Calculated properties

At the PBEsol+U level, CrSnRuO6 in P42nm shows a largest longitudinal piezoelectric stress constant of 0.31 C m⁻², a max. longitudinal piezo coefficient d of 1.1 pC/N, a maximum shear piezoelectric response d_shear of 2.2 pC/N, a hydrostatic d coefficient magnitude of 1.3 pC/N, a maximum longitudinal piezoelectric voltage coefficient of 5.9 mV m/N and a square of the maximum thickness-mode electromechanical coupling factor of 0.2 %.

At the r2SCAN level, PtAuGa2 in C2/m shows a principal EFG component V_zz at the Ga site of 4.40 ×10²¹ V/m², a η_Q(Ga) of 0.13, a Ga NQCC (absolute value) of 18.2 MHz and a highest ν_NQR(Ga) of 9.13 MHz.